Calculated properties

Formula; Space group; Method; Mean plasma frequency in r2SCAN [eV]
TiCu2; #191; r2SCAN, from the Fermi surface; 5.19